When Sc4SbN2S in P-6m2 is calculated with r2SCAN meta-GGA, the volume of the unit cell (Z = 1) is 124.9 Å³.
When Al2Ga3N3As2 in R3m is calculated with AM05, the conventional cell volume (hexagonal axes) is 461.6 Å³ and the number of atoms in the cell is 30.
We ran r2SCAN meta-GGA on VLaBN in P4/nmm (remark: doubtful) and found that its unit cell volume is 114.5 Å³, its number of formula units Z is 2 and its volume per atom is 14.32 Å³.
We ran r2SCAN meta-GGA on ScY5N6 in C2/m and found that its unit-cell volume is 339.6 Å³ and its number of atoms in the cell is 24.
When CsK3S2 in Ibam is calculated with r2SCAN meta-GGA, the unit cell volume (24 atoms) is 881.0 Å³.
When Ga2GeSbAs in Imm2 is calculated with r²SCAN+rVV10, the volume of the conventional unit cell (Z = 4) is 496.6 Å³.
We ran DFT (PBE) on PtRu5 in P-6m2 and found that its cell volume is 84.57 Å³, its number of formula units Z is 1 and its volume per atom is 14.09 Å³.
We ran CHGNet 0.3.0 (machine-learned potential) on ZnMgSSe in P3m1 and found that its unit cell volume is 280.7 Å³ and its number of formula units Z is 3.